Calculated properties

- LaCe2PbSn6 [Cmmm]: r2SCAN average QTAIM atomic volume of La 22.8 Å^3, average QTAIM atomic volume of Ce 23.3 Å^3, average QTAIM atomic volume of Pb 28.7 Å^3, average QTAIM atomic volume of Sn 30.9 Å^3
- Mg3V5O4(BO3)4 [P1]: r2SCAN+U formation energy relative to the convex hull 7 meV/atom, ρ 3.85 g cm⁻³